Calculated properties

SnSiGe₂O₈ (No. 5); r2SCAN; unit-cell volume (24 atoms): 363.8 Å³
CuSn4 (Ccce); PET-OMat-S (machine-learned potential); unit-cell volume: 500.5 Å³; number of atoms in the cell: 20